First-principles data

compound & symmetry & theory & remark & result \\
\hline
NaAu4Ga2 & P21/c & r2SCAN+rVV10 & - & M$_{tot}$ 0.00 μB per formula unit \\
ScCrC$_{2}$ & P6$_{3}$/mmc & r2SCAN+rVV10 & - & magnetic moment 0.00 μB/formula unit \\
BaO6RaSn2 & P4/mmm & r²SCAN & - & M$_{tot}$ 0.00 μB per formula unit \\
Ba2LaFe3O9 & P-3m1 & r²SCAN & - & magnetic moment per formula unit 0.00 μB \\
NaOsB$_{2}$O$_{6}$ & P2$_{1}$ & r²SCAN & - & net moment 0.00 μB/formula unit \\
Ir$_{2}$NbVO$_{8}$ & Pmmm & GGA-PBE & another spin order may be lower & net moment 0.70 μB/formula unit \\
Rh$_{3}$Fe & P6$_{3}$/mmc & LDA (VWN) & other calculations of this phase find no net moment & net moment per formula unit 2.99 μB \\
Ru$_{4}$Ir$_{3}$ & P6$_{3}$/m & r²SCAN & - & net moment per formula unit 0.00 μB \\